compound	space group	case	functional	remark	valence band maximum below the vacuum level [eV]
monoclinic ordered Mg₀.₅Cd₀.₅Te(010)	Cm	9.2 Å film	BLYP	-	5.19
tetragonal Co₂IrO₆(001)	P4₂/mnm	CoO₂ termination above IrO₂, from the bulk band edges	r2SCAN+U	-	5.68
ReO3-type AlF₃(110)	-	a half layer of F termination above AlF, from the bulk band edges	r2SCAN	-	12.99
orthorhombic AsBaKO₄(100)	Pnma	K termination above O, 2 O, As and BaO, from the bulk band edges	HSE06	-	7.11
triclinic C₈H₈DyNO₉(110)	P1̄	O termination above 3 H, from the bulk band edges	r2SCAN+rVV10	4f levels left out	6.36
Br₂S₂Zr	-	Cl_Br defect in a sheet, 25% Cl	PBEsol	doubtful: the result may have an error that comes from the set-up or the analysis	6.16
orthorhombic CaO₂(110)	Pna2₁	O termination above O and CaO, from the bulk band edges	r2SCAN	-	5.16
monoclinic BaClN₃(001)	P2₁/m	N termination above 2 N, from the bulk band edges	r2SCAN	-	6.28
CdO	-	thin (101)-oriented layer, about 10 Å thick, with Hg for the outermost Cd	PBEsol	-	5.90
monoclinic Ba₂CaSe₄Sr(201̄)	P2/m	a half layer of SrCa termination above Se, from the bulk band edges	r2SCAN+rVV10	-	4.10
mixed-valence perovskite AuCsI₃(101)	-	a half layer of Cs termination above I, from the bulk band edges	HSE06	-	5.71
alpha-Ga2O3	R-3c	(10-11) surface, ending in O over Ga, from the bulk band edges	HSE06	-	9.11
Ag2In2Te3S	C2	(001) surface, ending in Ag over Te, from the bulk band edges	HSE06	-	5.47
tetragonal FeO₄V₂(110)	I4₁/a	a half layer of Fe termination above V₂O₄, from the bulk band edges	r2SCAN+U	-	4.05
C4H6AgN3	I-42d	(110) surface, ending in H over H, half a plane of C, H, N, C, H, CN, half a plane of C, NH, AgH and H, from the bulk band edges	r2SCAN+rVV10	-	5.66
monoclinic InNa₅S₄(100)	P2₁/m	13.4 Å film	HISS	-	5.13